First-principles data

Compound	Symmetry	Method	Result
O5 Ta1 V1	P4/n, #85	r2SCAN	unit cell volume (14 atoms) 181.7 Å³; volume per atom 12.98 Å³
Hf1 N4 Ti3	Cmmm, #65	r2SCAN	unit cell volume 161.1 Å³; number of atoms in the cell 16
Pr1 S3 Sc1	Pnma, #62	r2SCAN	unit cell volume 451.2 Å³; number of atoms in the cell 20; volume per atom 22.56 Å³
Bi1 O4 Sb1	P2₁/c, #14	PBE+D4	volume of the unit cell (24 atoms) 366.0 Å³
B1 K3 N2	R3̄m, #166	r2SCAN+rVV10	unit cell volume (hexagonal axes) 327.8 Å³; number of formula units Z 3; volume per atom 18.21 Å³
BaMgZrSe4	P4/nbm	PET-OMAD-S+D3(BJ) (machine-learned potential)	cell volume V (Z = 2) 407.7 Å³
Al1 Co3 Cu1 Ta1	R3m, #160	r2SCAN	unit cell volume (hexagonal axes, 18 atoms) 225.9 Å³
Cd2 Hg1 Se5 Zn2	R3m, #160	Stillinger-Weber (force field)	volume of the conventional unit cell (hexagonal axes, 30 atoms) 769.3 Å³
C3 Nb2 Zr1	P3̄m1, #164	r2SCAN	cell volume (Z = 1) 70.79 Å³
Cd3SSeTe	P3m1	PBE	cell volume (Z = 1) 183.3 Å³
Al1 Bi1 Ga2 S6	C2/c, #15	r2SCAN	unit cell volume (40 atoms) 936.8 Å³
Ga1 In1 Sc2 Se6	P3̄m1, #164	PBE	conventional cell volume (10 atoms) 266.2 Å³
As1 Li3	Immm, #71	PBEsol	volume of the unit cell (8 atoms) 112.2 Å³
sphalerite ZnTe	-	MS-B86bl	volume of the conventional unit cell (Z = 4) 232.0 Å³
Mg13Cu15Be5	P3m1	PBEsol	conventional cell volume (Z = 1) 461.0 Å³; volume per atom 13.97 Å³
Cs3 O4 Rb1	C2, #5	r2SCAN+rVV10	unit cell volume 392.3 Å³; number of formula units Z 2
Nb3Si2	P4/mbm	LDA	unit-cell volume (10 atoms) 155.1 Å³; volume per atom 15.51 Å³
Cr1 Ge2 O6	P4₂/mnm, #136	PBE	cell volume (Z = 2) 175.3 Å³
C3 N10 Sc6	C2/m, #12	r2SCAN	unit cell volume (38 atoms) 482.2 Å³
Mn12 Nd2 P7	P3̄, #147	PBE	unit-cell volume 277.2 Å³; number of formula units Z 1
Ba4 Cl1 H1 N2	R3̄m, #166	optPBE-vdW	unit-cell volume (hexagonal axes, Z = 3) 626.6 Å³; volume per atom 26.11 Å³
Lu1 O4 W1	P2/c, #13	r2SCAN	cell volume 141.5 Å³; number of formula units Z 2
Li1 Rb1 Se1	P4/nmm, #129	r2SCAN+rVV10	cell volume (Z = 2) 155.8 Å³
Nb3 Ru1	Fm3̄m, #225	r2SCAN	unit-cell volume (16 atoms) 265.8 Å³